When Fr4AuBr3 in Cmmm is calculated with r2SCAN+rVV10, the E_f is -1.49 eV atom⁻¹.
We ran GGA-PBEsol on ScTlF6 in R-3 and found that its E_f is -2.86 eV atom⁻¹.
When YPb2SbO6 in C2/c is calculated with HSE, the E_f is -1.87 eV atom⁻¹.
We ran GGA-PBEsol on SmIrAl6 in P4/mmm (remark: not the ground state) and found that its E_f is -0.48 eV atom⁻¹.
When HgBaGe2O6 in P21/c is calculated with r²SCAN, the E_f is -1.81 eV atom⁻¹.
We ran vdW-DF3-opt2 on PbGe2Si5 in Cm and found that its E_f is 0.16 eV atom⁻¹.
We ran MS-PBEl on RuIrO4 in I41md and found that its E_f is -0.78 eV atom⁻¹.
We ran r²SCAN on K3Pd3P2 in R-3m and found that its E_f is -0.51 eV atom⁻¹.
We ran r²SCAN on CoNiBi2O6 in P21/c and found that its E_f is -1.20 eV atom⁻¹.
When AuNi4Tb in F-43m is calculated with r²SCAN, the E_f is -0.36 eV atom⁻¹.
We ran GGA-PBEsol on Li3TaTe4 in P-43m and found that its E_f is -0.58 eV atom⁻¹.
When Ta3C2 in R-3c is calculated with r²SCAN, the E_f is -0.65 eV atom⁻¹.
When Pt3Se4S4 in R3 is calculated with MACE-MPA-0 (machine-learned potential), the E_f is -0.18 eV atom⁻¹.
When Ca2Sr2Sb2Se in I4/mmm is calculated with rSCAN, the E_f is -1.44 eV atom⁻¹.
We ran r²SCAN on TiPd4Zn5 in P4/mmm and found that its E_f is -0.51 eV atom⁻¹.
We ran r2SCAN+U on CrMgAgCl6 in P-31c and found that its E_f is -1.48 eV atom⁻¹.